When C8F (P-6m2) is calculated with DFT-r2SCAN, the total magnetic moment is 0.00 μB per formula unit.
When CuCrZrS$_4$ (P2, No. 3) is calculated with DFT-r2SCAN, the net magnetic moment is 0.00 μB per formula unit.
When MnRh2TiTe2 (I-42d) is calculated with DFT-r2SCAN, the magnetic moment per formula unit is 0.00 μB.
When Ca$_2$ZrAu$_3$Sn$_3$ (Imm2, No. 44) is calculated with DFT-r2SCAN, the total magnetic moment is 0.00 μB/formula unit.
We ran r²SCAN+rVV10 on Zn$_2$Sn$_2$As$_3$N (C2, No. 5) and found that its magnetic moment is 0.00 μB per formula unit.
When K$_5$NiP$_2$ (P6$_3$/mmc, No. 194) is calculated with DFT-PBE (remark: another spin order may be lower), the magnetic moment is 1.01 μB per formula unit.
When Ag$_3$AlO$_4$ (P-43n, No. 218) is calculated with DFT-r2SCAN (remark: the magnetic order is undecided), the total magnetic moment per formula unit is 1.99 μB.
We ran DFT (LDA) on NiAu (P4/nmm, No. 129) and found that its net magnetic moment is 0.39 μB per formula unit.
When Mn$_2$TiS$_4$ (C2/m, No. 12) is calculated with optB86b-vdW (remark: other calculations of this phase find no net moment), the total magnetic moment is 5.46 μB/formula unit.
When SiO$_2$ (I-4, No. 82) is calculated with DFT-PBE, the magnetic moment is 0.00 μB per formula unit.
We ran DFT-PBEsol on Ta2Fe3Co (P63/mmc) and found that its total spin moment is 2.35 μB/formula unit.
We ran HSE06+D3 on Cd$_2$GeS$_4$ (I-42m, No. 121) and found that its magnetic moment is 0.00 μB per formula unit.
We ran r²SCAN+rVV10 on ScSI (Pmmn, No. 59) and found that its net magnetic moment is 0.00 μB per formula unit.
When SrCa$_2$F$_6$ (P-3m1, No. 164) is calculated with r²SCAN0, the magnetic moment per formula unit is 0.00 μB.
We ran DFT-r2SCAN on Cs$_2$RbSrSiS$_4$I (P2$_1$/c, No. 14) and found that its magnetic moment is 0.00 μB/formula unit.
We ran HSEsol on KAlTe2 (I-42d) and found that its magnetic moment per formula unit is 0.00 μB.
When Fe13Ti7O30 (P1) is calculated with DFT-r2SCAN, the net moment per formula unit is 4.53 μB.
When Cs$_2$GeSe$_4$ (C2/m, No. 12) is calculated with r²SCAN+rVV10, the total spin moment is 0.00 μB per formula unit.
When scacchite (MnCl$_2$) (R-3m, No. 166) is calculated with rVV10 (remark: not the ground state), the magnetic moment is 5.00 μB per formula unit.
When Rh6NiCu (C2/m) is calculated with r²SCAN+rVV10, the magnetic moment per formula unit is 2.11 μB.
We ran DFT-r2SCAN on Sr2ScOsO6 (P21/m) and found that its total magnetic moment per formula unit is 0.00 μB.
We ran DFT-PBE on D019 Fe$_3$Ga and found that its net magnetic moment is 6.32 μB/formula unit.
We ran DFT-r2SCAN on ZnNi$_2$O$_4$ (Fd-3m, No. 227) and found that its total spin moment is 2.00 μB per formula unit.
We ran r²SCAN+rVV10 on Ba$_3$Sn$_2$S$_7$ (P2$_1$/c, No. 14) and found that its net magnetic moment is 0.00 μB/formula unit.
When Ir3PrB2 (P6/mmm, No. 191) is calculated with r²SCAN+rVV10 (remark: 4f moments left out), the magnetic moment per formula unit is 0.00 μB.
When TiCuAl$_2$ (Imm2, No. 44) is calculated with DFT-r2SCAN (remark: another spin order may be lower), the total spin moment is 1.14 μB/formula unit.
When SrAs2O6 (P63/mcm) is calculated with r²SCAN+rVV10, the net moment per formula unit is 0.00 μB.
When Pb2Mn2PAs (Pmm2) is calculated with DFT-PBE, the magnetic moment per formula unit is 0.00 μB.
We ran rev-vdW-DF2 on P$_2$H$_3$I$_3$ (Cm, No. 8) and found that its total magnetic moment per formula unit is 0.00 μB.
We ran r²SCAN+rVV10 on Sn$_3$Ge$_4$Si (C2, No. 5) and found that its magnetic moment is 0.00 μB/formula unit.
We ran r²SCAN+U on Pb2MnF6 (I4/mmm) and found that its net magnetic moment is 0.00 μB per formula unit.
When ThSn$_2$S$_4$ (I4/mmm, No. 139) is calculated with HSE06+D3, the total spin moment is 0.00 μB/formula unit.